{"formula": "intermetallic W₂NiRh", "sg": "Pmm2, #25", "xc": "r2SCAN", "remark": "metallic, and in good metals electrons carry most of the heat", "electron thermal conductivity ke at 300 K (WF law) [W m⁻¹ K⁻¹]": 49, "bulk-to-shear modulus ratio": 2.39, "longitudinal wave speed cL [km s⁻¹]": 5.42, "shear sound velocity [km s⁻¹]": 2.81, "mean sound velocity vm [km s⁻¹]": 3.14, "θD [K]": 389, "amorphous limit of the lattice thermal conductivity [W m⁻¹ K⁻¹]": 1.1}